DFT results

r²SCAN predicts that cubic FeHf (Pm-3m) has a conventional cell volume (Z = 1) of 30.74 Å³.
r2SCAN+rVV10 gives BaPb2GeCl8 (P2/m) a conventional cell volume (12 atoms) of 336.0 Å³.
r2SCAN+rVV10 gives SiB3N3H4 (Cm) a conventional cell volume (Z = 2) of 241.3 Å³ and a volume per atom of 10.97 Å³.
PBEsol predicts that orthorhombic Hg3Se2Te3Zn2 (Imm2) has a conventional cell volume (20 atoms) of 587.6 Å³.
PBEsol gives KSbS2 (C2/c) a conventional cell volume (16 atoms) of 458.7 Å³.
MACE-MPA-0 (machine-learned potential) gives LaLuPBi (R3m) a conventional cell volume (hexagonal axes, Z = 3) of 340.3 Å³.
HSEsol predicts that tetragonal AgAl3Ba2Tl4 (P-4m2) has a conventional cell volume (10 atoms) of 265.1 Å³.
r²SCAN gives monoclinic BaBiSn2 (Cm) a conventional cell volume of 1068 Å³, a number of atoms in the cell of 32 and a volume per atom of 33.38 Å³.